| crystal | symmetry | functional | modulus of rigidity [GPa] | elastic modulus [GPa] | Poisson's ratio ν | density [g/cm^3] | bulk modulus of elasticity [GPa] | A^U |
|---|---|---|---|---|---|---|---|---|
| Zr3Pd4Bi4 | I-42m | r²SCAN | 38.8 | 103 | 0.33 | 9.54 | 99.8 | 0.16 |